- Co3Lu2Ti [P2/m]: DFT-r2SCAN (remark: doubtful) unit cell volume 96.30 Å³, number of atoms in the cell 6, volume per atom 16.05 Å³
- CsHgRbTe [F-43m]: r2SCAN+D3(BJ) unit cell volume (16 atoms) 666.3 Å³
- Sc8AsP5S2 [Immm]: DFT-r2SCAN unit cell volume 599.2 Å³, number of formula units Z 2
- Cu2GeSe4Zn [I-4]: DFT-r2SCAN unit cell volume 348.6 Å³, number of formula units Z 2, volume per atom 21.79 Å³
- LiNbO3-type O3TiZn [R3c]: PBE+U unit cell volume (hexagonal axes) 319.9 Å³, number of formula units Z 6, volume per atom 10.66 Å³
- AgCu4Rh3 [P2/m]: PET-OMat-S (machine-learned potential) unit cell volume (Z = 1) 108.0 Å³, volume per atom 13.50 Å³
- Mg2PbSeTe4Zn2 [Cm]: DFT-r2SCAN unit cell volume (40 atoms) 1234 Å³, volume per atom 30.84 Å³
- Zr3MoSi2Ge2 [Pmm2]: DFT-PBEsol unit cell volume (8 atoms) 138.7 Å³
- AlBBaO4 [R3]: DFT-HSE06 unit cell volume (hexagonal axes) 282.7 Å³, number of formula units Z 3
- GeO2 [I4_1/amd]: MACE-MPA-0+D3(BJ) (machine-learned potential) unit cell volume 127.5 Å³, number of formula units Z 4
- Ba2ZrTiO6 [P4mm]: rigid-ion Morse (force field) (remark: doubtful) unit cell volume 137.7 Å³, number of formula units Z 1
- Fe3Pt5CoNi [Pm]: PET-OMat-S (machine-learned potential) unit cell volume 131.0 Å³, number of atoms in the cell 10
- O2Ti-B: r2SCAN+rVV10 unit cell volume 283.9 Å³, number of formula units Z 8
- BGa2InSb4 [R3m]: DFT-PBEsol unit cell volume (hexagonal axes, Z = 3) 652.6 Å³
- Sm2O2(CO3) [Cmcm]: DFT-r2SCAN unit cell volume 1245 Å³, number of atoms in the cell 96
- BaCaSi4 [I-4m2]: DFT-PBEsol unit cell volume (12 atoms) 267.0 Å³, volume per atom 22.25 Å³